Calculated properties

thallium zirconium fluoride TlZrF$_{5}$ [P2$_{1}$/c, no. 14] | DFT (r2SCAN) | conventional cell volume (28 atoms) 419.7 Å³
La4NiCd [F-43m] | DFT-PBE | conventional cell volume (96 atoms) 2858 Å³ | volume per atom 29.77 Å³